Computed values

## C2GePTa4 in P-6m2
r2SCAN results
tantalum 5d density of states at the Fermi energy per eV per tantalum atom: 0.39
germanium 4s density of states at the Fermi energy per eV per germanium atom: 0.017
germanium 4p density of states at the Fermi energy per eV per germanium atom: 0.16
carbon 2p density of states at the Fermi energy per eV per carbon atom: 0.072
phosphorus 3p density of states at the Fermi energy per eV per phosphorus atom: 0.086

## AlCa2Pt4Sn3 in P-4m2
r2SCAN results
calcium 3d density of states at the Fermi energy per eV per calcium atom: 0.39
platinum 5d density of states at the Fermi energy per eV per platinum atom: 0.35
aluminum 3p density of states at the Fermi energy per eV per aluminum atom: 0.45
tin 5s density of states at the Fermi energy per eV per tin atom: 0.041
tin 5p density of states at the Fermi energy per eV per tin atom: 0.47

## Cr2CuPd6 in Fmmm
r2SCAN results
chromium 3d density of states at the Fermi energy per eV per chromium atom: 1.15
palladium 4d density of states at the Fermi energy per eV per palladium atom: 0.59
copper 3d density of states at the Fermi energy per eV per copper atom: 0.22

## BaP2Rh5 in Immm
r2SCAN results
barium 5d density of states at the Fermi energy per eV per barium atom: 0.11
rhodium 4d density of states at the Fermi energy per eV per rhodium atom: 0.42
phosphorus 3p density of states at the Fermi energy per eV per phosphorus atom: 0.17